Calculated properties

When YN in P63/mmc (+3% shear strain between [1-100] and [11-20]) is calculated with DFT (r2SCAN), the mean distance to the nearest neighbour is 2.314 Å, the shortest distance from N to its first shell of neighbours is 2.314 Å and the longest distance from N to its first shell of neighbours is 2.452 Å.
When GaMn2Ta in Fm-3m is calculated with DFT (r2SCAN), the site moments (Mn) is 3.13 μB, the site moments (Ta) is -0.82 μB and the site moments (Ga) is -0.06 μB.
We ran vdW-DF on AgIn2Sn2 in Fmm2 and found that its volume is 28.1 Å³/atom.
We ran DFT (r2SCAN) on Ag2SnF8 in C2/m and found that its energy above hull is 33 meV/atom, its cohesive energy is 3.36 eV/atom, its density is 5.24 g/cm³ and its formation energy with spin-orbit coupling is -1.906 eV/atom.
When MgMn2Pd3 in P2/m is calculated with DFT (r2SCAN), the net moment is 0.00 μB/atom.
When ordered Cs0.25Na0.75I in Cmmm is calculated with r²SCAN with spin–orbit coupling, the r2SCAN gap with the coupling is 3.73 eV.
We ran DFT (r2SCAN) on Ba4InMg3 in P4/mmm and found that its plasma frequency is 3.20 eV, its rms Fermi velocity is 4.59 ×10⁵ m/s, its resistivity times mean free path is 22.9 ×10⁻¹⁶ Ω m², its lowest plasma frequency is 2.62 eV, its highest plasma frequency is 3.46 eV and its resistivity times mean free path along best axis is 19.7 ×10⁻¹⁶ Ω m².
We ran r²SCAN+rVV10 on SiO2 (100) [P4_12_12] deposited on cubic Bi12GeO20 (110) and found that its shortest distance across is 1.63 Å and its interface dipole is 2.56 eV.
When Ca2Ga4Ir3Rh in P-4m2 is calculated with DFT (r2SCAN), the resistivity times mean free path along worst axis is 40.2 ×10⁻¹⁶ Ω m².
We ran hybrid DFT (HSE06) on the (100) surface of NbRuAu in Cmcm (4.6 Å film) (remark: doubtful: it includes the strain energy of another functional's geometry) and found that its surface energy is 2.23 J/m2.
We ran hybrid DFT (HSE06) on Ce2NCl3 in Ibam and found that its calculated band gap is 3.84 eV.
When interstitial Fe diffusion in wurtzite OZn (q=+3, unpaired electrons: 5) is calculated with hybrid DFT (HSE06) (remark: In r2SCAN a form with the displaced host atom further from the guest, or the host further rearranged, lies up to 0.3 eV below the lowest compact form), the migration barrier (within the (0 0 1) plane) is 1.20 eV.